Crystal, Space group, Method, Result
CaZnN, "P4/nmm, #129", r2SCAN, total magnetic moment 0.00 μB/formula unit
LuBi(BO3)2, R-3, r2SCAN, total magnetic moment 0.00 μB per formula unit
tetra-auricupride (CuAu), -, r2SCAN, total magnetic moment 0.00 μB per formula unit
HfMnZn2, "P6_3/mmc, #194", r2SCAN, total magnetic moment 0.00 μB/formula unit
TlFe(PO4)2, C2/m, r2SCAN+U, net magnetic moment 0.00 μB/formula unit
antiperovskite La3InC, -, r2SCAN, magnetic moment 0.00 μB per formula unit
Rb2SrPuO4, "P2/m, #10", r2SCAN, magnetic moment per formula unit 0.00 μB
Co3Ga, "Pm-3m, #221", LDA, net magnetic moment 3.8 μB/formula unit